Calculated properties

1. Ti5Pd4Zn (Pmmm, No. 47): DFT (r2SCAN) net moment m per formula unit 0.00 μ_B
2. Sr4Zn3F14 (P-62m, No. 189): DFT (r2SCAN) net moment per formula unit 0.00 μB
3. CaSc2Te4 (P2/m, No. 10): r²SCAN+rVV10 total spin moment 0.00 μB per formula unit
4. PdPo3Te2 (P-3m1, No. 164): DFT (r2SCAN) magnetic moment 0.00 μB per formula unit